We ran r²SCAN on SnIn<sub>2</sub>CdO<sub>6</sub> [R-3] and found that its elastic constant C<sub>33</sub> is 201.2 GPa, its elastic constant C<sub>44</sub> is 50.52 GPa, its Hill-averaged Poisson ratio is 0.312, its longitudinal sound speed in the polycrystalline material is 5.700 km s⁻¹, its isotropic aggregate V<sub>S</sub> is 2.980 km s⁻¹ and its θ<sub>D</sub>^el is 417.1 K.
We ran vdW-DF2 on FeOCl [Pmmn] and found that its elastic constant C<sub>33</sub> is 32.3 GPa, its elastic constant C<sub>44</sub> is 10.5 GPa and its elastic constant C<sub>66</sub> is 43.0 GPa.
We ran r²SCAN on Mg2SiTe4 [I-42m] and found that its elastic constant C<sub>33</sub> is 29.90 GPa, its elastic constant C<sub>44</sub> is 17.44 GPa, its Hill-averaged Poisson ratio is 0.314, its longitudinal sound speed in the polycrystalline material is 3.133 km s⁻¹, its isotropic aggregate V<sub>S</sub> is 1.630 km s⁻¹ and its θ<sub>D</sub>^el is 166.6 K.
We ran GGA-PBEsol on Rh<sub>3</sub>ZrY<sub>2</sub> [P-3m1] and found that its elastic constant C<sub>33</sub> is 171.4 GPa, its elastic constant C<sub>44</sub> is 34.01 GPa, its directionally averaged bare plasma frequency is 4.673 eV, its Drude plasma frequency for light polarized in the basal plane is 4.734 eV, its unscreened plasma frequency along c is 4.550 eV and its ⟨ρλ⟩ (orientational average) is 12.36 10⁻¹⁶ Ω m².